Compound  Space group  Functional  Result
MgSc4S5  I4/m  r²SCAN  shortest Mg–S bond length 2.55 angstrom; shortest Sc–S bond length 2.58 angstrom
Fe2KRbI8  C2/m, No. 12  r²SCAN+U+rVV10  shortest Fe–I bond length 2.54 angstrom; shortest K–I bond length 3.52 angstrom; shortest Rb–I bond length 3.66 angstrom
elpasolite YKRb2F6  Fm-3m, No. 225  r²SCAN  shortest Y–F bond length 2.16 angstrom; shortest K–F bond length 2.50 angstrom; shortest Rb–F bond length 3.30 angstrom
InNi3  Pmmn, No. 59  r²SCAN  dNN(Ni–Ni) 2.47 angstrom; shortest Ni–In bond length 2.62 angstrom
CaBaGeSe4  P2_1/m, No. 11  r²SCAN+rVV10  shortest Ge–Se bond length 2.32 angstrom; shortest Ca–Se bond length 2.96 angstrom; shortest Ba–Se bond length 3.18 angstrom
Al4In2Y3  C2/m, No. 12  r²SCAN  dNN(Al–Al) 2.60 angstrom; shortest In–Al bond length 2.71 angstrom; shortest Y–Al bond length 3.13 angstrom
Rh2CoYC  P4/mmm, No. 123  r²SCAN  shortest Co–C bond length 1.94 angstrom; shortest Rh–C bond length 2.09 angstrom; shortest Y–Rh bond length 2.85 angstrom
K3AuGe4  Pmmn  r²SCAN  dNN(Ge–Ge) 2.54 angstrom; shortest Au–Ge bond length 2.60 angstrom; shortest K–Au bond length 3.27 angstrom